Q: What does r²SCAN give for yttrium nickel boride (YNi4B) (No. 191)?
A: The volume of the unit cell (12 atoms) is 146.0 Å³.

Q: What does r²SCAN+rVV10 give for Sr6I7Br5 (No. 38)?
A: The volume of the unit cell (Z = 2) is 1572 Å³ and the volume per atom is 43.68 Å³.

Task: estimate the GGA-PBE result for K2NiF4-type C2S.
Answer: volume of the unit cell (Z = 2) 152.8 Å³

Task: estimate the PET-MAD-S 1.6 (machine-learned potential) result for niobium titanium carbide (Nb4TiC3) (No. 194).
Answer: volume of the unit cell (16 atoms) 213.3 Å³

Task: estimate the GGA-PBEsol result for CdGa2Te2Se2 (No. 5).
Answer: volume of the unit cell (14 atoms) 397.1 Å³

Task: estimate the r²SCAN result for scandium tantalum phosphide (ScTaP2) (No. 141).
Answer: volume of the unit cell (Z = 4) 272.0 Å³ and volume per atom 17.00 Å³

Task: estimate the r²SCAN result for calcium tin telluride (CaSn2Te3) (No. 164).
Answer: volume of the unit cell (6 atoms) 197.0 Å³

Task: estimate the PET-OMat-S (machine-learned potential) result for tungsten germanide (W2Ge3) (No. 139).
Answer: volume of the unit cell (Z = 2) 154.8 Å³ and volume per atom 15.48 Å³